Calculated properties

* BaTa2Nb2O6 in P4/mmm, tetragonal: DFT-r2SCAN unit cell volume 143.2 Å³, number of atoms in the cell 11, volume per atom 13.02 Å³
* LiOH·3H2O in P1, triclinic: r2SCAN+rVV10 unit cell volume (12 atoms) 86.16 Å³
* InGaAl2P4 in Amm2: PET-MAD-S 1.6 (machine-learned potential) unit cell volume 347.1 Å³, number of formula units Z 2
* GeSi2N4 in Pm, monoclinic: DFT-PBE unit cell volume (Z = 2) 160.1 Å³
* Al2CF2 in P3m1, trigonal: r2SCAN+D4 unit cell volume (Z = 1) 53.10 Å³
* KAg5Nb2O8 in P-4, tetragonal: DFT-r2SCAN unit cell volume (16 atoms) 271.2 Å³, volume per atom 16.95 Å³
* Li2InGaS4 in I-4, tetragonal: r2SCAN+D3(BJ)-ATM unit cell volume 336.7 Å³, number of formula units Z 2, volume per atom 21.04 Å³
* In3GaNAs3 in R3m, rhombohedral: DFT-PBEsol unit cell volume (hexagonal axes) 573.6 Å³, number of atoms in the cell 24